Calculated properties

formula, space group, method, lattice parameter a [Å], density [g/cm^3], mean NN distance [Å]
CoCuAs, "F-43m, cubic", DFT (r2SCAN), 5.485, 7.945, 2.375